At the r²SCAN level, tetragonal Tl2RuOF5 in #107 shows a unit cell volume of 313.2 Å³ and a number of atoms in the cell of 18.